Calculated properties

Formula & Space group & Case & Functional & Remark & Result \\
\hline
K2ZnCr4O14·2H2O & P-1, no. 2 & electrons & HSE06 with spin–orbit coupling & The electrons are so heavy that they may hop rather than move in bands, which the calculation assumes & (PF/τ)_max (300 K) 3.5 ×10¹⁰ W/(m K² s); (PF/τ)_max (600 K) 3.4 ×10¹⁰ W/(m K² s); (PF/τ)_max (900 K) 3.2 ×10¹⁰ W/(m K² s) \\
GaGeSe & R-3m, no. 166 & holes & HSE06 with spin–orbit coupling & - & (PF/τ)_max (300 K) 6.7 ×10¹⁰ W/(m K² s); (PF/τ)_max (600 K) 16 ×10¹⁰ W/(m K² s); (PF/τ)_max (900 K) 31 ×10¹⁰ W/(m K² s) \\
BaAgRhF6 & P312, no. 149 & holes & r²SCAN with spin–orbit coupling & The holes are so heavy that they may hop rather than move in bands, which the calculation assumes & (PF/τ)_max (300 K) 1.8 ×10¹⁰ W/(m K² s); (PF/τ)_max (600 K) 1.4 ×10¹⁰ W/(m K² s); (PF/τ)_max (900 K) 1.4 ×10¹⁰ W/(m K² s) \\
ZnTe & Cmcm, no. 63 & holes & r²SCAN with spin–orbit coupling & The undoped crystal's own electrons and holes change the coefficient by 10 μV/K or more up to 10²¹ per cm³ at 300 K, up to 10²¹ at 600 K and up to 10²¹ at 900 K, and the second set's often at heavier doping and lower temperature too. Those values hang on the overlap, and on giving electrons and holes the same relaxation time. r2SCAN can close a real gap & (PF/τ)_max (300 K) 2.0 ×10¹⁰ W/(m K² s); (PF/τ)_max (600 K) 7.0 ×10¹⁰ W/(m K² s); (PF/τ)_max (900 K) 12 ×10¹⁰ W/(m K² s) \\
CsPb(CO3)F & P-6m2, no. 187 & holes & r²SCAN with spin–orbit coupling & - & (PF/τ)_max (300 K) 9.7 ×10¹⁰ W/(m K² s); (PF/τ)_max (600 K) 25 ×10¹⁰ W/(m K² s); (PF/τ)_max (900 K) 37 ×10¹⁰ W/(m K² s) \\
AgCuIn2S4 & I-42m, no. 121 & holes & HSE06 with spin–orbit coupling & - & peak relaxation-time-normalized power factor at 300 K with S at least 100 μV K⁻¹ in absolute value 13 ×10¹⁰ W/(m K² s) \\
RhSeF & P3m1 & electrons & r²SCAN with spin–orbit coupling & The undoped crystal's own electrons and holes change the coefficient by 10 μV/K or more up to 10¹⁸ per cm³ at 900 K, and the second set's often at heavier doping and lower temperature too. Those values hang on the gap, and on giving electrons and holes the same relaxation time. r2SCAN usually makes a gap too narrow. HSE06 gives these bands a gap of 1.67 eV & peak relaxation-time-normalized power factor at 300 K with S at least 100 μV K⁻¹ in absolute value 8.5 ×10¹⁰ W/(m K² s) \\
β-Mg2Si & - & holes & r²SCAN with spin–orbit coupling & The undoped crystal's own electrons and holes change the coefficient by 10 μV/K or more up to 10¹⁹ per cm³ at 600 K and up to 10¹⁹ at 900 K, and the second set's often at heavier doping and lower temperature too. Those values, of which some even have their sign reversed, hang on the gap, and on giving electrons and holes the same relaxation time. r2SCAN usually makes a gap too narrow. HSE06 gives these bands a gap of 0.55 eV & (PF/τ)_max (300 K) 23 ×10¹⁰ W/(m K² s); (PF/τ)_max (600 K) 58 ×10¹⁰ W/(m K² s); (PF/τ)_max (900 K) 100 ×10¹⁰ W/(m K² s) \\
Sr3SnTe4 & P4/mmm, no. 123 & electrons & HSE06 with spin–orbit coupling & - & peak relaxation-time-normalized power factor at 300 K with S at least 100 μV K⁻¹ in absolute value 7.9 ×10¹⁰ W/(m K² s); peak relaxation-time-normalized power factor at 600 K with S at least 100 μV K⁻¹ in absolute value 34 ×10¹⁰ W/(m K² s) \\
BaCuAs & P63/mmc, no. 194 & electrons & HSE06 with spin–orbit coupling & - & (PF/τ)_max (300 K) 7.8 ×10¹⁰ W/(m K² s); (PF/τ)_max (600 K) 20 ×10¹⁰ W/(m K² s); (PF/τ)_max (900 K) 44 ×10¹⁰ W/(m K² s) \\
Hf2Pt2InSb & I-42d & holes & r²SCAN with spin–orbit coupling & The undoped crystal's own electrons and holes change the coefficient by 10 μV/K or more up to 10¹⁸ per cm³ at 900 K, and the second set's often at heavier doping and lower temperature too. Those values hang on the gap, and on giving electrons and holes the same relaxation time. HSE06 gives these bands a gap of 1.10 eV & (PF/τ)_max (300 K) 8.3 ×10¹⁰ W/(m K² s); (PF/τ)_max (600 K) 21 ×10¹⁰ W/(m K² s); (PF/τ)_max (900 K) 32 ×10¹⁰ W/(m K² s) \\
stannite-type Cu2HgGeS4 & - & electrons & HSE06 with spin–orbit coupling & - & (PF/τ)_max (300 K) 1.5 ×10¹⁰ W/(m K² s); (PF/τ)_max (600 K) 6.1 ×10¹⁰ W/(m K² s); (PF/τ)_max (900 K) 15 ×10¹⁰ W/(m K² s) \\
BeGeSb2 & I-42d & electrons & HSE06 with spin–orbit coupling & - & (PF/τ)_max (300 K) 6.9 ×10¹⁰ W/(m K² s); (PF/τ)_max (600 K) 28 ×10¹⁰ W/(m K² s); (PF/τ)_max (900 K) 58 ×10¹⁰ W/(m K² s) \\
orthorhombic BaSi2 & Pnma, no. 62 & electrons & HSE06 with spin–orbit coupling & - & (PF/τ)_max (300 K) 15 ×10¹⁰ W/(m K² s); (PF/τ)_max (600 K) 35 ×10¹⁰ W/(m K² s); (PF/τ)_max (900 K) 47 ×10¹⁰ W/(m K² s) \\
YRh3C & Pm-3m & electrons & r²SCAN with spin–orbit coupling & The undoped crystal's own electrons and holes change the coefficient by 10 μV/K or more up to 10²¹ per cm³ at 300 K, up to 10²¹ at 600 K and up to 10²¹ at 900 K, and the second set's often at heavier doping and lower temperature too. Those values hang on the overlap, and on giving electrons and holes the same relaxation time. r2SCAN can close a real gap. HSE06 gives these bands no gap & (PF/τ)_max (300 K) 1.3 ×10¹⁰ W/(m K² s); (PF/τ)_max (600 K) 4.7 ×10¹⁰ W/(m K² s); (PF/τ)_max (900 K) 7.5 ×10¹⁰ W/(m K² s) \\
KAlMo2O8 & P-3m1, no. 164 & holes & HSE06 with spin–orbit coupling & - & (PF/τ)_max (300 K) 11 ×10¹⁰ W/(m K² s); (PF/τ)_max (600 K) 26 ×10¹⁰ W/(m K² s); (PF/τ)_max (900 K) 34 ×10¹⁰ W/(m K² s) \\
2H-SnS2 & - & electrons & HSE06 with spin–orbit coupling & - & (PF/τ)_max (300 K) 21 ×10¹⁰ W/(m K² s); (PF/τ)_max (600 K) 53 ×10¹⁰ W/(m K² s); (PF/τ)_max (900 K) 84 ×10¹⁰ W/(m K² s) \\
wulfenite (PbMoO4) & - & electrons & HSE06 with spin–orbit coupling & - & (PF/τ)_max (300 K) 21 ×10¹⁰ W/(m K² s); (PF/τ)_max (600 K) 37 ×10¹⁰ W/(m K² s); (PF/τ)_max (900 K) 45 ×10¹⁰ W/(m K² s) \\
MgCd2O3 & Cc & holes & HSE06 with spin–orbit coupling & - & (PF/τ)_max (300 K) 17 ×10¹⁰ W/(m K² s); (PF/τ)_max (600 K) 35 ×10¹⁰ W/(m K² s); (PF/τ)_max (900 K) 43 ×10¹⁰ W/(m K² s) \\
BaYCuS3 & Cmcm, no. 63 & electrons & r²SCAN with spin–orbit coupling & - & (PF/τ)_max (300 K) 3.8 ×10¹⁰ W/(m K² s); (PF/τ)_max (600 K) 11 ×10¹⁰ W/(m K² s); (PF/τ)_max (900 K) 19 ×10¹⁰ W/(m K² s) \\
SrMg2O3 & Immm & electrons & r²SCAN with spin–orbit coupling & - & peak relaxation-time-normalized power factor at 300 K with S at least 100 μV K⁻¹ in absolute value 2.7 ×10¹⁰ W/(m K² s); peak relaxation-time-normalized power factor at 600 K with S at least 100 μV K⁻¹ in absolute value 8.8 ×10¹⁰ W/(m K² s); peak relaxation-time-normalized power factor at 900 K with S at least 100 μV K⁻¹ in absolute value 22 ×10¹⁰ W/(m K² s) \\
Sr2TaO3N & Cmcm, no. 63 & holes & r²SCAN with spin–orbit coupling & - & (PF/τ)_max (300 K) 10 ×10¹⁰ W/(m K² s); (PF/τ)_max (600 K) 19 ×10¹⁰ W/(m K² s); (PF/τ)_max (900 K) 26 ×10¹⁰ W/(m K² s) \\
anti-K2NiF4-type K4OBr2 & - & electrons & r²SCAN with spin–orbit coupling & - & (PF/τ)_max (300 K) 2.7 ×10¹⁰ W/(m K² s); (PF/τ)_max (600 K) 7.3 ×10¹⁰ W/(m K² s); (PF/τ)_max (900 K) 13 ×10¹⁰ W/(m K² s) \\
CuBe2GaTe4 & I-42m, no. 121 & electrons & HSE06 with spin–orbit coupling & - & (PF/τ)_max (300 K) 3.2 ×10¹⁰ W/(m K² s); (PF/τ)_max (600 K) 12 ×10¹⁰ W/(m K² s); (PF/τ)_max (900 K) 25 ×10¹⁰ W/(m K² s) \\
Ba4BiPO & I4mm, no. 107 & holes & r²SCAN with spin–orbit coupling & The undoped crystal's own electrons and holes change the coefficient by 10 μV/K or more up to 10¹⁸ per cm³ at 600 K and up to 10¹⁹ at 900 K, and the second set's often at heavier doping and lower temperature too. Those values hang on the gap, and on giving electrons and holes the same relaxation time. r2SCAN usually makes a gap too narrow. HSE06 gives these bands a gap of 0.69 eV & (PF/τ)_max (300 K) 3.0 ×10¹⁰ W/(m K² s); (PF/τ)_max (600 K) 7.5 ×10¹⁰ W/(m K² s); (PF/τ)_max (900 K) 12 ×10¹⁰ W/(m K² s) \\
LuIr3B2 & P6/mmm & electrons & r²SCAN with spin–orbit coupling & The undoped crystal's own electrons and holes change the coefficient by 10 μV/K or more up to 10²¹ per cm³ at 300 K, up to 10²¹ at 600 K and up to 10²¹ at 900 K, and the second set's often at heavier doping and lower temperature too. Those values hang on the overlap, and on giving electrons and holes the same relaxation time. r2SCAN can close a real gap & (PF/τ)_max (300 K) 4.7 ×10¹⁰ W/(m K² s); (PF/τ)_max (600 K) 17 ×10¹⁰ W/(m K² s); (PF/τ)_max (900 K) 30 ×10¹⁰ W/(m K² s) \\
chalcostibite-type CuSbSe2 & - & electrons & HSE06 with spin–orbit coupling & - & (PF/τ)_max (300 K) 27 ×10¹⁰ W/(m K² s); (PF/τ)_max (600 K) 63 ×10¹⁰ W/(m K² s); (PF/τ)_max (900 K) 90 ×10¹⁰ W/(m K² s) \\
AuF & P21/m, no. 11 & electrons & HSE06 with spin–orbit coupling & - & (PF/τ)_max (300 K) 17 ×10¹⁰ W/(m K² s); (PF/τ)_max (600 K) 48 ×10¹⁰ W/(m K² s); (PF/τ)_max (900 K) 74 ×10¹⁰ W/(m K² s) \\
Ba2In2O5 & P4/mmm, no. 123 & holes & r²SCAN with spin–orbit coupling & The undoped crystal's own electrons and holes change the coefficient by 10 μV/K or more up to 10¹⁸ per cm³ at 600 K and up to 10¹⁹ at 900 K, and the second set's often at heavier doping and lower temperature too. Those values, of which some even have their sign reversed, hang on the gap, and on giving electrons and holes the same relaxation time. r2SCAN usually makes a gap too narrow. HSE06 gives these bands a gap of 1.45 eV & (PF/τ)_max (300 K) 13 ×10¹⁰ W/(m K² s); (PF/τ)_max (600 K) 33 ×10¹⁰ W/(m K² s); (PF/τ)_max (900 K) 62 ×10¹⁰ W/(m K² s) \\
Li2CaTa2O7 & Cmcm, no. 63 & holes & HSE06 with spin–orbit coupling & - & (PF/τ)_max (300 K) 15 ×10¹⁰ W/(m K² s); (PF/τ)_max (600 K) 26 ×10¹⁰ W/(m K² s); (PF/τ)_max (900 K) 30 ×10¹⁰ W/(m K² s) \\
YRhTe & F-43m, no. 216 & holes & r²SCAN with spin–orbit coupling & The undoped crystal's own electrons and holes change the coefficient by 10 μV/K or more up to 10¹⁹ per cm³ at 900 K, and the second set's often at heavier doping and lower temperature too. Those values hang on the gap, and on giving electrons and holes the same relaxation time. r2SCAN usually makes a gap too narrow. HSE06 gives these bands a gap of 0.79 eV & (PF/τ)_max (300 K) 5.3 ×10¹⁰ W/(m K² s); (PF/τ)_max (600 K) 20 ×10¹⁰ W/(m K² s); (PF/τ)_max (900 K) 41 ×10¹⁰ W/(m K² s) \\
Zr3Pd4Bi2Sb2 & I-42m, no. 121 & holes & r²SCAN with spin–orbit coupling & The undoped crystal's own electrons and holes change the coefficient by 10 μV/K or more up to 10¹⁸ per cm³ at 600 K and up to 10¹⁹ at 900 K, and the second set's often at heavier doping and lower temperature too. Those values, of which some even have their sign reversed, hang on the gap, and on giving electrons and holes the same relaxation time. HSE06 gives these bands a gap of 0.78 eV & (PF/τ)_max (300 K) 16 ×10¹⁰ W/(m K² s); (PF/τ)_max (600 K) 38 ×10¹⁰ W/(m K² s); (PF/τ)_max (900 K) 50 ×10¹⁰ W/(m K² s) \\